SrAu₃Al₄ in P4/mmm
functional: DFT (r2SCAN)
energy above hull: 0.0 meV/atom
cohesive energy: 3.92 eV/atom
states at Fermi level: 0.37 per eV per atom
unenhanced Sommerfeld coefficient: 6.96 mJ/(mol K²)
density: 8.10 g/cm³
formation energy with spin-orbit coupling: -0.657 eV/atom

Ru2Si in Fd-3m
functional: DFT (r2SCAN)
energy above hull: 82 meV/atom
cohesive energy: 6.11 eV/atom
states at Fermi level: 0.61 per eV per atom
unenhanced Sommerfeld coefficient: 4.32 mJ/(mol K²)
density: 9.74 g/cm³
measured: Ru2Si (Pnma): density 9.749 g/cm³ (X-ray)

RuInSn in P4/nmm
functional: DFT (r2SCAN)
energy above hull: 36 meV/atom
cohesive energy: 4.14 eV/atom
states at Fermi level: 0.29 per eV per atom
unenhanced Sommerfeld coefficient: 2.04 mJ/(mol K²)
density: 9.07 g/cm³
formation energy with spin-orbit coupling: -0.156 eV/atom

FeRh₅Ir₆ in Immm
functional: DFT (r2SCAN)
energy above hull: 25 meV/atom
cohesive energy: 6.26 eV/atom
states at Fermi level: 1.03 per eV per atom
unenhanced Sommerfeld coefficient: 29.2 mJ/(mol K²)
density: 17.22 g/cm³
formation energy with spin-orbit coupling: -0.050 eV/atom